Computed values

r²SCAN+rVV10 run on C4H3BrClN3 (#14) finished: distance between the nearest hydrogen and nitrogen atoms = 1.02 Å, distance between the nearest carbon and hydrogen atoms = 1.08 Å, distance between the nearest carbon and nitrogen atoms = 1.31 Å, C–C nearest-neighbor distance = 1.37 Å, distance between the nearest carbon and chlorine atoms = 1.75 Å, distance between the nearest carbon and bromine atoms = 1.88 Å
r²SCAN run on Ni2Rh3Ir intermetallic (#123) finished: density of states at the Fermi level = 1.03 per eV per atom
r²SCAN run on B20 CoGe (P213) finished: dω_max/dP = 2.6 cm-1/GPa, −∂ln ν/∂ln V for the topmost phonon mode = 1.33, lowest Grüneisen parameter among modes from 50 cm-1 upward = 0.79, bulk modulus = 153 GPa
HSE run on BaGa(BO3)F2 (#176) finished: calculated smallest direct gap = 7.55 eV, calculated band gap with SOC = 7.17 eV